Simulation summary

triclinic K7SmIrTa7O24 (No. 1) was studied in r²SCANh, where its unit cell volume (40 atoms) equals 503.2 Å³ and its volume per atom equals 12.58 Å³.